TiMn2O6 (P-31m), neutral vacancy on the O sublattice, 27-atom host supercell, chemical potentials taken from the elemental phases by r2SCAN+rVV10 (remark: not the ground state; doubtful: it includes the strain energy of another functional's geometry) -> energy of formation 3.5 eV
Y4Al4O11 (Pm) by DFT-r2SCAN -> electron effective mass at 18° from [10−1] 1.2 m_e, electron effective mass at 16° from [101] 3.3 m_e, electron effective mass m_e* along the b direction 4.5 m_e
Rb2CoVS4 (Fddd) by r2SCAN+rVV10 -> calculated E_g^dir 0.78 eV
K2AuBi (Cmcm) by HSE06 + SOC -> thermoelectric power of the undoped crystal parallel to the a axis at 900 K -523 uV/K, S_b (undoped, 900 K) 154 uV/K, Seebeck coefficient S_c of the undoped material at 900 K -466 uV/K
CmO2 (Fm-3m) by DFT-PBEsol -> polycrystalline Poisson's ratio ν (Hill average) 0.347, longitudinal wave velocity of the polycrystalline aggregate 4.777 km/s, S-wave velocity of the polycrystalline material 2.311 km/s, Debye temperature from elastic constants 330.8 K
Mn13Ir7 (P4/m) by DFT-r2SCAN -> anisotropy field μ0H_A (self-consistent r2SCAN) 27.5 T, dimensionless magnetic hardness calculated self-consistently with r²SCAN 5.32, (BH)max upper limit (r2SCAN, self-consistent) 47 kJ/m³, magnetization μ_0M (r2SCAN) 0.49 T
rock salt aluminium nitride, Si incorporated on the N sublattice by r2SCAN with HSE06 band edges (remark: further charges may be stable) -> (-/0) thermodynamic transition level above the valence band edge 2.46 eV, (-/0) thermodynamic transition level below the conduction band edge 3.59 eV
Pd5CdAs (P4/mmm) by DFT-r2SCAN -> absorption cross section per unit volume of a small sphere in water from 400 to 700 nm 18 μm²/μm³, absorption cross section per unit volume of a small sphere in water from 700 to 1350 nm 4.5 μm²/μm³